DFT results

Within PET-MAD-S 1.6 (machine-learned potential), ZrSi4C5 (space group I-4) is found to have a unit cell volume (Z = 2) of 227.5 Å³. Within r2SCAN+rVV10, CrZr6Cl12 (space group R-3) is found to have a unit cell volume (hexagonal axes, 57 atoms) of 1391 Å³.